Computed values

Compound	Symmetry	Theory	Magnetization M [Bohr magnetons per atom]
CsCl-type RuZr	-	r2SCAN meta-GGA	0.00
CCo6Ti2	No. 225	r2SCAN meta-GGA	0.22